Calculated properties

Q: What does DFT-r2SCAN give for Pd11Ag24As (Cm)?
A: The total spin moment is 0.00 μB per formula unit.

Q: What does DFT-r2SCAN give for CaCr4C4 (I4/m, tetragonal)?
A: The total spin moment is 2.98 μB per formula unit.

Task: estimate the DFT-r2SCAN result for Bi2ZnO4 (P4/ncc).
Answer: total spin moment 0.00 μB per formula unit

Q: What does DFT-r2SCAN give for Ba(OH)I (Pnma, orthorhombic)?
A: The total spin moment is 0.00 μB per formula unit.

Task: estimate the r²SCAN+rVV10 result for cinnabar HgTe (P3121, trigonal).
Answer: total spin moment 0.00 μB per formula unit

Q: What does r²SCAN+rVV10 give for As4Te3S3 (Pc)?
A: The total spin moment is 0.00 μB per formula unit.

Task: estimate the rev-vdW-DF2 result for Fe4Al3 (I4/mmm, tetragonal) (remark: other calculations of this phase find no net moment).
Answer: total spin moment 8.17 μB per formula unit

Q: What does r²SCAN+rVV10 give for Mg3Ga2Se6 (R3)?
A: The total spin moment is 0.00 μB per formula unit.

Q: What does PBE+U give for quadruple perovskite BiMn7O12 (Cm, monoclinic)?
A: The total spin moment is 28.0 μB per formula unit.

Task: estimate the r²SCAN+rVV10 result for CoAgCu2 (P4/mmm, tetragonal) (remark: another spin order may be lower).
Answer: total spin moment 1.84 μB per formula unit

Q: What does r²SCAN+rVV10 give for Ba(OH)2·H2O (Cmc21, orthorhombic)?
A: The total spin moment is 0.00 μB per formula unit.

Q: What does DFT-r2SCAN give for NaLa2Os3O11 (Pn-3, cubic)?
A: The total spin moment is 0.00 μB per formula unit.